[r2SCAN+rVV10] germanium diiodide (No. 186): single-crystal elastic constant C11 = 43.7 GPa, single-crystal elastic constant C12 = 12.8 GPa, single-crystal elastic constant C13 = 8.4 GPa, single-crystal elastic constant C33 = 24.1 GPa, single-crystal elastic constant C44 = 6.4 GPa